Q: What does PBE give for trigonal ZrTa<sub>2</sub>V<sub>6</sub> [P-3m1]?
A: The unit cell volume is 280.4 Å³, the number of formula units Z is 2 and the volume per atom is 15.58 Å³.

Q: What does PBEsol give for monoclinic Sr<sub>4</sub>Ca<sub>2</sub>SnGeS<sub>8</sub> [C2/m]?
A: The unit cell volume (32 atoms) is 783.0 Å³.

Q: What does r2SCAN+SOC give for monoclinic WNb<sub>4</sub> [C2/m]?
A: The unit cell volume is 175.0 Å³ and the number of atoms in the cell is 10.

Task: estimate the PET-OMat-S (machine-learned potential) result for monoclinic TaNbW<sub>2</sub>Mo<sub>4</sub> [P2/m].
Answer: unit cell volume 131.4 Å³ and number of formula units Z 1

Q: What does PET-OMat-S (machine-learned potential) give for tetragonal Mg<sub>4</sub>Mn<sub>4</sub>Sn<sub>3</sub>Ge [I4mm]?
A: The unit cell volume is 457.4 Å³, the number of formula units Z is 2 and the volume per atom is 19.06 Å³.

Task: estimate the SevenNet-l3i5 (machine-learned potential) result for orthorhombic RbB<sub>3</sub>C<sub>5</sub> [Amm2].
Answer: unit cell volume (Z = 2) 266.8 Å³ and volume per atom 14.82 Å³

Q: What does r2SCAN+rVV10+SOC give for tetragonal BaIr<sub>4</sub>Ge<sub>6</sub> [I-42m]?
A: The unit cell volume is 404.9 Å³ and the number of formula units Z is 2.

Q: What does PBE give for rhombohedral Cd<sub>2</sub>SeTe [R3m]?
A: The unit cell volume (hexagonal axes, 12 atoms) is 396.5 Å³.